DFT results

When the (010) surface of InAlBSb3 (space group Cm) (4.2 Å film) is calculated with r²SCAN, the surface ionization energy is 5.10 eV.